DFT-r2SCAN run on Y4GaAsSe2 (P2/m) finished: mean imaginary part of the interband dielectric function from 800 to 2500 nm = 19
DFT-r2SCAN run on ZnSeO₃ (Pnma), at a temperature of 300 K finished: frequency at which the normalised accumulated lattice thermal conductivity reaches 50% = 66 cm⁻¹, frequency at which the normalised accumulated lattice thermal conductivity reaches 90% = 307 cm⁻¹
r²SCAN + SOC run on Ti₂InC (titanium indium carbide) (P6₃/mmc), p-type conduction (remark: The undoped crystal's own electrons and holes change the coefficient by 10 μV/K or more up to 10²¹ per cm³ at 300 K, up to 10²¹ at 600 K and up to 10²¹ at 900 K, and the second set's often at heavier doping and lower temperature too. Those values hang on the overlap, and on giving electrons and holes the same relaxation time. r2SCAN can close a real gap. HSE06 gives these bands no gap) finished: Seebeck coefficient (1e+18 cm⁻³ doping, 300 K) = 7 μV/K, Seebeck coefficient (1e+19 cm⁻³ doping, 300 K) = 7 μV/K, Seebeck coefficient (1e+20 cm⁻³ doping, 300 K) = 7 μV/K, Seebeck coefficient (1e+21 cm⁻³ doping, 300 K) = 7 μV/K
DFT-r2SCAN run on Ca3Au2Al4 (C2/m) finished: DOS at EF with SOC = 0.49 per eV per atom
DFT-r2SCAN run on La-Ga-Al compound La₄GaAl₃ (Pmm2) finished: mean atoms-in-molecules (AIM) charge on La = 1.20 e, mean atoms-in-molecules (AIM) charge on Ga = -1.82 e, mean atoms-in-molecules (AIM) charge on Al = -1.00 e
r²SCAN+rVV10 with HSE06 band edges run on CaAg(111)/cubic CdSe(110) Schottky contact (remark: this method failed a lab check: a barrier's change between two metals on one substrate) finished: Schottky barrier Φn = -0.34 eV, Schottky barrier Φp = 1.73 eV
DFT-r2SCAN run on Sc4Sn3 (I-43d) finished: DOS at EF with SOC = 0.18 per eV per atom
DFT-r2SCAN run on Sr₂MgZn₄Ge₃ (strontium magnesium zinc germanide) (P-4m2) finished: lightness (L*) = 77, color coordinate a* = 1, b* value = -1, chroma in the CIE L*a*b* colour space = 1